DFT results

Calculations on KB3S5 (space group P1) with mBEEF yield a conventional cell volume (9 atoms) of 193.0 Å³.
Calculations on CsCu2F3 (cesium copper fluoride) (space group Cmcm) with GGA-PBEsol yield a unit cell volume of 394.8 Å³ and a number of formula units Z of 4.
With r²SCAN, we obtain for ZnMnF6 (zinc manganese fluoride) (space group R-3) a unit cell volume (hexagonal axes, 24 atoms) of 280.3 Å³.
Calculations on breithauptite (NiSb) with GGA-PBE yield a cell volume V (Z = 2) of 70.28 Å³ and a volume per atom of 17.57 Å³.
Calculations on Sc6Ni12Pt4Si7 (scandium nickel platinum silicide) (space group F-43m) with r²SCAN yield a cell volume (116 atoms) of 1572 Å³.
Calculations on ordered InP0.2Sb0.8 (space group I-4) with optPBE-vdW yield a volume of the conventional unit cell of 692.7 Å³ and a number of atoms in the cell of 20.
Calculations on Ba2Cr2OSe2F2 (space group I4/mmm) with r²SCAN yield a unit-cell volume (18 atoms) of 348.3 Å³.
With r²SCAN, we obtain for ordered Ca6Sn0.125Ge0.875O8 (space group Fm-3m) a unit cell volume of 6677 Å³ and a number of atoms in the cell of 480.